Formula, Space group, Method, Unit cell volume (hexagonal axes) [Å³], Number of formula units Z
NbTaAg2O6, R-3, PET-MAD-S 1.6 (machine-learned potential), 361.0, 3